Simulation summary

Hf2N (space group R-3m, No. 166); PBEsol; C13: 107.0 GPa; C33: 322.3 GPa; C44: 18.78 GPa; Poisson's ratio from the Hill-averaged bulk and shear moduli: 0.392; speed of sound (longitudinal, polycrystalline): 4.182 km s⁻¹; aggregate shear-wave velocity V_S: 1.760 km s⁻¹
SrO3 (space group P-421m, No. 113); PBEsol; C13: 33.27 GPa; C33: 157.1 GPa; C44: 33.80 GPa; Poisson's ratio from the Hill-averaged bulk and shear moduli: 0.264; speed of sound (longitudinal, polycrystalline): 5.532 km s⁻¹; aggregate shear-wave velocity V_S: 3.134 km s⁻¹
Ga2BP3 (space group P3m1, No. 156); LDA; C13: 51.93 GPa; C33: 251.7 GPa; C44: 61.97 GPa; Poisson's ratio from the Hill-averaged bulk and shear moduli: 0.235; H_V (empirical estimate): 10.33 GPa; speed of sound (longitudinal, polycrystalline): 7.009 km s⁻¹
Be6ZnS2Se5 (space group R3m); PBEsol; C13: 38.55 GPa; C33: 174.5 GPa; C44: 44.21 GPa; Poisson's ratio from the Hill-averaged bulk and shear moduli: 0.242; speed of sound (longitudinal, polycrystalline): 6.016 km s⁻¹; aggregate shear-wave velocity V_S: 3.509 km s⁻¹
AuIrO2 (space group P63/mmc); SG4; C13: 173.6 GPa; C33: 322.9 GPa; C44: 25.85 GPa; Poisson's ratio from the Hill-averaged bulk and shear moduli: 0.401; speed of sound (longitudinal, polycrystalline): 4.361 km s⁻¹; aggregate shear-wave velocity V_S: 1.776 km s⁻¹
ZrCs2Br5I (space group I4mm, No. 107); PBEsol; C13: 7.99 GPa; C33: 16.18 GPa; C44: 7.45 GPa; Poisson's ratio from the Hill-averaged bulk and shear moduli: 0.267; speed of sound (longitudinal, polycrystalline): 2.044 km s⁻¹; aggregate shear-wave velocity V_S: 1.152 km s⁻¹
Ga2Ir2Gd (space group I4/mmm, No. 139); r2SCAN; C13: 110.2 GPa; C33: 219.5 GPa; C44: 55.06 GPa; max. atomic spin moment m_s: 7.157 μB; Poisson's ratio from the Hill-averaged bulk and shear moduli: 0.319; speed of sound (longitudinal, polycrystalline): 4.220 km s⁻¹
NiCoBaP2 (space group I-4m2, No. 119); HSE06; C13: 56.21 GPa; C33: 113.0 GPa; C44: 51.90 GPa; max. atomic spin moment m_s: 1.528 μB; Poisson's ratio from the Hill-averaged bulk and shear moduli: 0.233; speed of sound (longitudinal, polycrystalline): 5.053 km s⁻¹